r²SCAN+U predicts that CrF3 (P4/mbm) has an ab-plane hole mass of 7.4 m_0 and a hole mass parallel to the c-axis of 3.5 m_0. r²SCAN with HSE06 band edges predicts that a BaCa/a-HfO2 gate stack (remark: a learned potential made the glass; doubtful) has a Schottky barrier height for holes of 4.629 eV. r²SCAN gives Y3IrO7 (P21/m) a hole effective mass along the b axis of 2.4 m_0 and a hole mass parallel to the c-axis of 5.3 m_0. r²SCAN predicts that LaCu2BiO2Te2 (Cm) has a volume of 20.0 Å3/atom. r²SCAN predicts that CaVRh2 (P4/mmm) has a vanadium site moment of 0.64 Bohr magnetons. a photodiode's simulation (drift-diffusion, with HSE06's gap and carriers and r²SCAN's spectrum) predicts that Ga2GeTe (I-42d) has a photodetector bandwidth of 80.07 GHz, a bandwidth-efficiency product (BEP) of 64.97 GHz, a saturation photocurrent per unit area of 30645.3 A/cm² and a photodiode quantum efficiency (QE) at 940 nm of 81 %. GGA-PBEsol gives B5P2AsBiSb (P1) a formation energy from the elements of 0.11 eV/atom. r²SCAN+rVV10 gives ScSbN (P3m1) a volume of 17.0 Å3/atom. dielectric-dependent PBE0 gives amorphous Ti0.7Ca0.3O1.7 on Si3Ge (remark: a learned potential made the glass; this method failed its lab check) a calculated Eg (insulator) of 5.105 eV. r²SCAN gives CoNi3 (R-3m) a formation energy from the elements of 0.00 eV/atom. r²SCAN + SOC predicts that hole carriers in NaZnP (P4/nmm) (remark: The undoped crystal's own electrons and holes change the coefficient by 10 μV/K or more up to 10¹⁸ per cm³ at 900 K, and the second set's often at heavier doping and lower temperature too. Those values hang on the gap, and on giving electrons and holes the same relaxation time. r2SCAN usually makes a gap too narrow. HSE06 gives these bands a gap of 1.75 eV) has a maximum power factor per unit relaxation time (PF/τ) at 300 K of 26 ×10¹⁰ W/(m K² s), a maximum power factor per unit relaxation time (PF/τ) at 600 K of 66 ×10¹⁰ W/(m K² s) and a maximum power factor per unit relaxation time (PF/τ) at 900 K of 96 ×10¹⁰ W/(m K² s). r²SCAN predicts that Cr2RhIr (Cmmm) has a reflectance at a wavelength of 450 nm of 57 %, a reflectance at a wavelength of 550 nm of 59 %, a reflectance at a wavelength of 633 nm of 62 % and a reflectance at a wavelength of 650 nm of 64 %. GW (G0W0 from r²SCAN) predicts that Pb2P2O7 (P-1) (start: r²SCAN) has a calculated band gap of 5.98 eV. HSE gives LiYSSe (R3m) a calculated band gap of 2.54 eV. r²SCAN+rVV10 gives ZnSiAs2 (110)/AlGaAs2 (100) [zincblende (110)] (remark: not checked against measurements) a valence-band offset (ZnSiAs2 minus AlGaAs2) of 0.16 eV and a conduction-band offset (ZnSiAs2 minus AlGaAs2) of 0.12 eV. r²SCAN+rVV10 predicts that BaPd4Bi12 (Im-3) has a 400–700 nm absorption cross section per volume of a sphere in water in the small-particle limit of 15 μm²/μm³ and a 700–1350 nm absorption cross section per volume of a sphere in water in the small-particle limit of 3.9 μm²/μm³. r²SCAN predicts that Fe4Ni5Pt4 (I4/m) has a per-atom electron population of the occupied Fe(3d) states of 6.5, an occupied Fe 3d band centre relative to EF of -3.78 eV, a per-atom electron population of the occupied Ni(3d) states of 8.8, an occupied Ni 3d band centre relative to EF of -2.29 eV, a per-atom electron population of the occupied Pt(5d) states of 9.0 and an occupied Pt 5d band centre relative to EF of -3.87 eV. r²SCAN predicts that InGa5BP7 (R3m) has a lowest ω_opt(Γ) (< 0 if imaginary) of 43.60 cm⁻¹. r²SCAN predicts that CrPt2 (I4/mmm) has a logarithmic volume derivative of the magnetic moment of 1.09 and a bulk modulus of 222 GPa. r²SCAN predicts that SrAg2GeSeS3 (P1) has an energy above the hull (EAH) of 5 meV per atom, a cohesive energy per atom of 3.71 eV/atom and a density of 4.89 g/cc. r²SCAN gives BaCa5 (P4/mmm) a Bader partial charge averaged over Ba sites of 0.53 e and a Bader partial charge averaged over Ca sites of -0.11 e. r²SCAN predicts that interstitial Ag (Ag_{i}) in amorphous ZrSiO4 (averaged over sites) (remark: the same calculation in HSE06 failed its lab check; a learned potential made the glass) has a (+2/+1) double donor level above the valence band of 0.05 eV, a (+1/0) donor level above the valence band of 3.78 eV, a (0/-1) acceptor level above the valence band of 3.70 eV and a (+1/-1) transition level above the valence band of 3.74 eV. r²SCAN+rVV10 predicts that Rb2NaBr3 (C2/c) has a me* (DOS) of 0.37 m_0, an electron effective density of states (Nc) at 300 K of 5.7e+18 cm^-3, an energy separation to the next conduction band of 1.35 eV, an effective hole mass of 3.6 m_0, a hole DOS effective mass of 3.7 m_0 and an effective DOS Nv (T = 300 K) of 1.8e+20 cm^-3. TASK gives In2Al4As5P (P3m1) a calculated lowest direct bandgap of 2.179 eV.